Calculated properties

Crystal & Space group & Functional & Electron density-of-states effective mass [m_0] & N$_{C}$ (300 K) [per cm³] & CB1–CB2 separation [eV] & m$_{h}$ [m_0] & Effective hole mass for density of states calculations [m_0] & N$_{V}$ (300 K) [per cm³] \\
\hline
triclinic BaGa$_{2}$GeS$_{6}$ & P1 & DFT-r2SCAN & 3.4 & 1.6e+20 & 0.16 & 1.7 & 4.4 & 2.3e+20 \\